Calculations on AlGa$_4$Ag$_3$Ca$_2$ in P-4m2 with r2SCAN yield a volume-normalized absorption cross section of a small nanosphere in water (400–700 nm) of 23 μm²/μm³ and a volume-normalized absorption cross section of a small nanosphere in water (700–1350 nm) of 4.4 μm²/μm³.
Calculations on Pt$_4$CeCa in F-43m with r2SCAN yield a volume-normalized absorption cross section of a small nanosphere in water (400–700 nm) of 15 μm²/μm³ and a volume-normalized absorption cross section of a small nanosphere in water (700–1350 nm) of 4.7 μm²/μm³.
Calculations on N_(Ge,Si) at the CoSi$_2$(001)/Si$_{0.5}$Ge$_{0.5}$(001) interface (0.81×10¹⁴ per cm²) with r2SCAN (remark: another sort of site lies lower; an idealized interface; this method failed its lab check) yield a Schottky barrier height change for electrons relative to the clean interface of 0.01 eV.
With r2SCAN, we obtain for CuRh$_2$Sr$_2$Ge$_3$ in Amm2 a Sr 4d projected DOS at the Fermi level (states/eV per Sr atom) of 0.49, a Rh 4d projected DOS at the Fermi level (states/eV per Rh atom) of 0.45, a Cu 3d projected DOS at the Fermi level (states/eV per Cu atom) of 0.13, a Ge 4s projected DOS at the Fermi level (states/eV per Ge atom) of 0.054 and a Ge 4p projected DOS at the Fermi level (states/eV per Ge atom) of 0.50.
Calculations on Tl2HgUBr6 in P1 with r²SCAN+U yield a net magnetization of 0.2 Bohr magnetons per atom.
With HSE06, we obtain for SnTi$_2$N in R3m a density of states N(E) averaged over approximately E$_F$ ± 0.2 eV of 0.445 states/eV per atom and an average Fermi velocity of 4.869 10⁵ m/s.
With r²SCAN+rVV10, we obtain for Pb4HgSe5 in I4/mmm a L* (CIELAB colour) of 77, a redness (a*) of 1, a CIELAB b* of -6 and a C* value in CIELAB color space of 6.
Calculations on ZnMn2F6 in P42/mnm with r²SCAN+U yield a VB1–VB2 splitting in the spin channel of the VBM of 0.00 eV.
With r2SCAN, we obtain for Y2ScSbO7 in Imma a pressure derivative of the highest mode frequency of 5.1 cm-1/GPa, a mode gamma of the highest-energy phonon of 1.12, a lowest mode gamma of vibrations at 50 cm-1 or higher of 0.3 and a bulk modulus of 179 GPa.
Calculations on melt-quenched amorphous 47.1In$_2$O$_3$–44.1GeO$_2$–8.8SnO$_2$ (mol%) with r²SCAN+rVV10 (remark: a learned potential made the glass) yield a harmonic heat capacity at 500 K of 0.461 J/(g K) and a harmonic heat capacity at 600 K of 0.477 J/(g K).
Calculations on UCrRbO$_6$ in P2$_1$/c with r²SCAN+U shifted to the HSE06 gap yield a long-wavelength refractive index of 1.94, an electronic dielectric constant of 3.75, a refractive index at 589 nm of 2.00, a zero-frequency electronic birefringence Δn(0) of 0.107, a Δn(589 nm) of 0.095 and a constringence of 21.
Calculations on CdCu$_2$SiSe$_4$ in I-42m with r2SCAN yield a Kurtz–Perry effective second-harmonic generation coefficient d$_{KP}$ of 33.2 pm/V, a maximum SHG coefficient d for parallel pump and harmonic polarizations of 45.4 pm/V and a Miller's ratio of 0.079 pm/V.
Calculations on VPt$_2$S$_6$ in C2/m (on the lattice of Pt2TaS6) with r²SCAN-L yield a density of states N(E) averaged over approximately E$_F$ ± 0.2 eV of 0.475 states/eV per atom, a DOS spin polarization near E$_F$ of 89.76 % and a maximum atom-resolved spin moment of 1.190 μ_B.
Experimentally, the interface of GaAs with Al0.5Ga0.5As has a valence band offset of 0.21 eV (in size, optical). With r²SCAN+rVV10, we obtain for gallium arsenide (110) deposited on AlGaAs$_2$(100) [zincblende (110)], lattice match 3 (remark: this method missed its lab check) a valence band offset of GaAs with respect to AlGaAs$_2$ of 0.25 eV and a conduction band offset of GaAs with respect to AlGaAs$_2$ of -0.20 eV.
With r2SCAN, we obtain for a random alloy of Gd1.5Dy0.5O3 in Ia-3 a mixing energy per atom (ΔE$_{mix}$) of 1.5 meV/atom, a mixing enthalpy interaction parameter of 0.021 eV per shared site, a total spin moment without the Dy 4f contribution of 0.00 Bohr magnetons per atom, a calculated density of 7.81 g/cm3 and a deviation from Vegard's law, (V − V$_{Vegard}$)/V$_{Vegard}$ of 0.0 %.
Calculations on Na on Mg's site next to Na on Mg's site in MgO in Fm-3m with HSE06 (remark: shallow levels aren't counted) yield a highest stable charge state of 0 e and a lowest stable charge state q$_{min}$ of -2 e.
Calculations on RhAgCaF$_6$ in P4$_2$nm with r2SCAN yield a band-gap shift per unit pressure of -9.9 meV/GPa, a computed band-gap deformation potential dE_g/d ln V of 0.74 eV, a computed change in the smallest direct energy gap per unit volumetric strain of 0.74 eV and a bulk modulus of 75.3 GPa.
Calculations on Nb4SnC2P in P-6m2 with PET-MAD-S 1.6 (machine-learned potential) yield a formation enthalpy of -0.7 eV atom⁻¹.
With PBEsol, we obtain for Ca$_5$SrP$_3$At$_3$ in Cm (at 6 GPa) (remark: without LO-TO splitting) a maximum zone-center phonon frequency (no LO-TO splitting) of 308 cm⁻¹.
Experiment gives VO2 (low-temperature phase, P21/c) a highest zone-centre phonon of 710 cm⁻¹ (infrared-active, E perpendicular to a_m, infrared spectroscopy). Calculations on VO$_2$ in Imm2 with r²SCAN+U (remark: has imaginary modes; without LO-TO splitting) yield a maximum zone-center phonon frequency (no LO-TO splitting) of 705 cm⁻¹.
Calculations on Sc$_4$CSe$_2$ in Cmmm with r2SCAN yield an electric field gradient V$_{zz}$ at C of -0.74 ×10²¹ V/m², a C quadrupolar asymmetry parameter η$_Q$ of 0.24, an electric field gradient V$_{zz}$ at Se of -1.58 ×10²¹ V/m² and a Se quadrupolar asymmetry parameter η$_Q$ of 0.61.
Calculations on WZrCu$_6$S$_8$ in F-43m with r2SCAN yield a maximum Pockels coefficient r$_{max}$ of 0.31 pm/V, a maximum electro-optic figure of merit n³r of 4.74 pm/V, a maximum n³r/ε with ε along the applied field of 0.72 pm/V and a real part of the refractive index of 2.479.
Calculations on K2WBr2Cl4 in I4/m with r²SCAN+U+rVV10 yield a bulk modulus B of 18 GPa.
With r²SCAN+U, we obtain for BiMg30VO32 in P4/mmm a net magnetization of 0.0 Bohr magnetons per atom.